{"formula": "Ag₂CaF₅", "sg": "Pbcn, orthorhombic", "xc": "r2SCAN", "saturation magnetisation μ_0M_s [T]": 0.094, "spin polarization at the Fermi level [%]": -100}
{"formula": "HfTl₂Si₂O₇", "sg": "P2₁/m, monoclinic", "xc": "r2SCAN", "energy above the hull (EAH) [meV atom⁻¹]": 0.0, "E_coh per atom [eV per atom]": 6.02, "crystal density [g/cc]": 7.18, "E_form (SOC) [eV per atom]": -2.679}
{"formula": "ZrBaN₂", "sg": "P4/nmm, tetragonal", "case": "Zr-on-Ba antisite defect (Zr_{Ba}), Δμ at the growth limit of lowest defect ΔHf", "xc": "r2SCAN with HSE06 band edges", "remark": "further charges may be stable", "formation energy at the VBM for charge state +2 [eV]": -1.49, "formation energy at the VBM for charge state 0 [eV]": 2.63}
{"formula": "ZnBa₂Si₂", "sg": "C2/m, monoclinic", "xc": "r2SCAN", "remark": "metallic, and in good metals electrons carry most of the heat", "ratio of bulk modulus to shear modulus": 1.46, "longitudinal elastic wave velocity (vl) [km/s]": 3.87, "shear-wave speed cs [km/s]": 2.32, "mean sound speed [km/s]": 2.57, "TD [K]": 250, "κ_min [W/(m K)]": 0.51}
{"formula": "Al₂Ru₂Si", "sg": "I4mm, tetragonal", "xc": "r2SCAN", "formation energy from the elements [eV per atom]": -0.78}
{"formula": "Al₄CoSc", "sg": "Cmcm, orthorhombic", "xc": "r2SCAN", "ε2 at 3 eV excluding the intraband (Drude) term": 18, "ε2 at 5 eV excluding the intraband (Drude) term": 9.7}
{"formula": "Y2IrPd3Ga4", "sg": "P-4m2", "xc": "r2SCAN", "DOS(EF) (with SOC) [per eV per atom]": 0.55}
{"formula": "Zn₂Ir₂VTiMg₂", "sg": "P4̄m2, tetragonal", "xc": "r2SCAN", "mean atomic volume [Å³ per atom]": 14.7}
{"formula": "ScNdSi", "sg": "I4/mmm, tetragonal", "xc": "r2SCAN", "worst-axis ρ0λ [×10⁻¹⁶ Ω m²]": 65.1, "charge-current spin polarization Pj [%]": 59}
{"formula": "GaTb₄SbS₉", "sg": "Aea2, orthorhombic", "case": "single point on the r2SCAN geometry", "xc": "B3LYP", "remark": "4f levels left out", "computed band gap [eV]": 3.53, "experiment": "band gap 2.44 eV (orthorhombic)"}
{"formula": "ZnTa₂C", "sg": "P6₃/mmc, hexagonal", "xc": "r2SCAN", "mean atomic volume [Å³ per atom]": 14.2}
{"formula": "Ni₄Zr₂HfSi₄", "sg": "Immm, orthorhombic", "xc": "r2SCAN", "density of states at the Fermi energy [per eV per atom]": 0.24}